Simulation summary

YSc2AgO (P4/mmm) by r2SCAN -> Sc–O nearest-neighbor distance 2.21 Å, Y–O nearest-neighbor distance 2.36 Å, Y–Ag nearest-neighbor distance 3.12 Å
Cs4KNaSb2 (P-6m2) by r²SCAN+rVV10 -> K–Sb nearest-neighbor distance 3.46 Å, Na–Sb nearest-neighbor distance 3.46 Å, distance between nearest cesium atoms 3.96 Å
ScIrSb (F-43m) by r2SCAN -> Ir–Sb nearest-neighbor distance 2.73 Å, Sc–Ir nearest-neighbor distance 2.73 Å
LaAuN (I4/mmm) by r2SCAN -> Au–N nearest-neighbor distance 2.21 Å, La–N nearest-neighbor distance 2.35 Å
LaIr2GaSi (P4/nmm) by r2SCAN -> Ir–Si nearest-neighbor distance 2.42 Å, Ir–Ga nearest-neighbor distance 2.58 Å, La–Ir nearest-neighbor distance 3.14 Å
NaSi2O4(OH)·H2O (Fdd2) by r2SCAN -> H–O nearest-neighbor distance 0.97 Å, Si–O nearest-neighbor distance 1.58 Å, Na–O nearest-neighbor distance 2.31 Å
Rb2BaNpO5 (Immm) by r2SCAN -> Np–O nearest-neighbor distance 2.02 Å, Rb–O nearest-neighbor distance 2.83 Å, Ba–O nearest-neighbor distance 3.00 Å
Ba2OsO6 (Fm-3m) by r2SCAN -> Os–O nearest-neighbor distance 1.85 Å, Ba–O nearest-neighbor distance 2.91 Å
Sc6Mg7 (R-3m) by r2SCAN -> distance between nearest magnesium atoms 2.86 Å, distance between nearest scandium atoms 2.89 Å, Sc–Mg nearest-neighbor distance 3.23 Å
C6H3Li2N3O7 (P21) by r²SCAN+rVV10 -> C–H nearest-neighbor distance 1.08 Å, O–H nearest-neighbor distance 1.13 Å, C–O nearest-neighbor distance 1.23 Å, O–N nearest-neighbor distance 1.24 Å, C–N nearest-neighbor distance 1.32 Å, Li–O nearest-neighbor distance 1.96 Å
Rb2PdBi2 (Cmcm) by r²SCAN+rVV10 -> Pd–Bi nearest-neighbor distance 2.75 Å, Rb–Pd nearest-neighbor distance 3.32 Å, Rb–Bi nearest-neighbor distance 3.70 Å
Pb2CdO2F2 (C2/m) by r²SCAN+rVV10 -> Cd–O nearest-neighbor distance 2.15 Å, Pb–O nearest-neighbor distance 2.29 Å, Cd–F nearest-neighbor distance 2.36 Å